formula; symmetry; theory; polarization-averaged intraband plasma energy [eV]; ħω_p,ab [eV]; c-axis unscreened plasma energy [eV]; ⟨ρλ⟩ (orientational average) [10⁻¹⁶ Ω m²]; ab-plane ρ × λ [10⁻¹⁶ Ω m²]; ρ_0 × λ (∥ c) [10⁻¹⁶ Ω m²]
SnAu2InSb2; P-4m2; r2SCAN; 5.157; 5.152; 5.167; 15.13; 15.22; 14.94